Within r²SCAN, CsBeCl3 [Pm-3m] is found to have a magnetic moment of 0.00 μB per formula unit.